Zr2W2N3 (C2/m, no. 12) by HISS -> unit cell volume 169.8 Å³, number of formula units Z 2, volume per atom 12.13 Å³
Zr4RuAlC2 (P-6m2, no. 187) by PET-OMat-S (machine-learned potential) -> unit cell volume (Z = 1) 132.6 Å³, volume per atom 16.57 Å³
MgCdZn2S4 (P-42m, no. 111) by PET-MAD-S 1.6+D3(BJ) (machine-learned potential) -> unit cell volume 170.7 Å³, number of formula units Z 1
CaRu2O5 (Pnma, no. 62) by DFT-r2SCAN -> unit cell volume (32 atoms) 359.0 Å³, volume per atom 11.22 Å³
LiMgGe (F-43m, no. 216) by DFT-r2SCAN -> unit cell volume (Z = 4) 247.2 Å³
Pr7SBr12 (R-3) by r²SCAN+rVV10 -> unit cell volume (hexagonal axes, Z = 3) 1930 Å³
Na2LiAs (P6_3/mmc, no. 194) by DFT-PBE -> unit cell volume (8 atoms) 176.2 Å³
ZrCdCu (P-6m2) by r²SCAN+rVV10 -> unit cell volume (3 atoms) 52.89 Å³
Ti3Cu (Pm-3m, no. 221) by EAM (force field) -> unit cell volume (4 atoms) 65.50 Å³, volume per atom 16.38 Å³
Sr2RuNbO6 (P4/mmm, no. 123) by DFT-PBE -> unit cell volume (Z = 1) 129.7 Å³
La3U2O10 (C2/m, no. 12) by DFT-HSE06 -> unit cell volume 421.2 Å³, number of atoms in the cell 30, volume per atom 14.04 Å³
Cd3ZnTe4 (Amm2, no. 38) by DFT-PBEsol -> unit cell volume 521.2 Å³, number of formula units Z 2
KAcTe2 (R-3m, no. 166) by r²SCAN+rVV10 -> unit cell volume (hexagonal axes, Z = 3) 488.8 Å³
WMoO6 (P4/mmm, no. 123) by DFT-PBE -> unit cell volume 111.6 Å³, number of formula units Z 1
YSb5O12 (R-3m, no. 166) by MACE-MPA-0 (machine-learned potential) -> unit cell volume (hexagonal axes) 766.0 Å³, number of formula units Z 3
Sr4CdSnP2As2 (Pm, no. 6) by DFT-r2SCAN -> unit cell volume 303.5 Å³, number of atoms in the cell 10, volume per atom 30.35 Å³